Computed values

| Crystal | Space group | Method | Result |
|---|---|---|---|
| Ti5TaSn2 | P-4m2 | r2SCAN meta-GGA | nearest neighbours (Ti–Ta) 2.62 Å; nearest neighbours (Ti–Ti) 2.62 Å; nearest neighbours (Ti–Sn) 2.91 Å |
| Ru2CrSi | P4/mmm | r2SCAN meta-GGA | nearest neighbours (Ru–Cr) 2.55 Å; nearest neighbours (Ru–Si) 2.55 Å |
| RbSbS2 | No. 2 | r2SCAN+rVV10 | nearest neighbours (Sb–S) 2.40 Å; nearest neighbours (Rb–S) 3.26 Å |
| Rb2AmO4 | No. 139 | r2SCAN meta-GGA | nearest neighbours (Am–O) 1.88 Å; nearest neighbours (Rb–O) 2.95 Å |
| BaMn(SeO4)2 | R-3 | r2SCAN+U | nearest neighbours (Se–O) 1.65 Å; nearest neighbours (Mn–O) 2.18 Å; nearest neighbours (Ba–O) 2.97 Å |
| Fe6Zn2CN | No. 12 | r2SCAN meta-GGA | nearest neighbours (Fe–N) 1.91 Å; nearest neighbours (Fe–C) 1.92 Å; nearest neighbours (Fe–Zn) 2.63 Å |
| Pd3Cu2Sn | No. 65 | r2SCAN meta-GGA | nearest neighbours (Pd–Cu) 2.64 Å; nearest neighbours (Pd–Sn) 2.65 Å |
| Sr5Si2As6 | Pbam | r2SCAN+rVV10 | nearest neighbours (Si–As) 2.35 Å; nearest neighbours (Sr–As) 3.04 Å |